Simulation summary

compound  space group  method  result
moncheite (PtTe₂)  -  HSE06  cell volume V 75.61 Å³; number of formula units Z 1
HfNiAs₂  P4₂/mmc  r²SCAN+rVV10  cell volume V (Z = 2) 135.2 Å³
ordered Cd₀.₁₂₅Zn₀.₈₇₅S₀.₇₅Se₀.₂₅  P3m1  PET-OMAD-S (machine-learned potential)  cell volume V 330.3 Å³; number of atoms in the cell 16
TaTi2W3Al2  C2  EAM (force field)  cell volume V (Z = 2) 279.0 Å³
KTlPbI₄  Cm  PBEsol  cell volume V (14 atoms) 582.4 Å³
SrLiAs  P6₃/mmc  optB88-vdW  cell volume V 144.1 Å³; number of formula units Z 2; volume per atom 24.02 Å³
TaNi  Pm3̄m  PET-OMat-S (machine-learned potential)  cell volume V (2 atoms) 28.96 Å³
Ge5Si3  R3m  GFN1-xTB (tight binding)  cell volume V (hexagonal axes, 24 atoms) 563.0 Å³; volume per atom 23.46 Å³
MnFe₃Al₄  P4/mmm  r²SCAN  cell volume V (8 atoms) 102.8 Å³; volume per atom 12.85 Å³
SrBiSe₂F  P4/nmm  r²SCAN+rVV10  cell volume V 248.8 Å³; number of atoms in the cell 10; volume per atom 24.88 Å³
UPd₂Si₂  I4/mmm  HSE06  cell volume V 172.6 Å³; number of formula units Z 2; volume per atom 17.26 Å³
Ba₂SrTiMoO₈  R3m  PET-MAD-S 1.6 (machine-learned potential)  cell volume V (hexagonal axes) 641.3 Å³; number of formula units Z 3; volume per atom 16.44 Å³
Sr₂ScRuO₆  P2₁/c  r²SCAN  cell volume V 253.4 Å³; number of atoms in the cell 20
Cs₂TiOF₄  P4mm  r²SCAN+rVV10  cell volume V (8 atoms) 168.6 Å³
Ga₂Sn₂Bi  I4/mmm  PBEsol  cell volume V 245.3 Å³; number of formula units Z 2
TaPtTe4  P2/m  PBE+D3(BJ)  cell volume V 156.0 Å³; number of formula units Z 1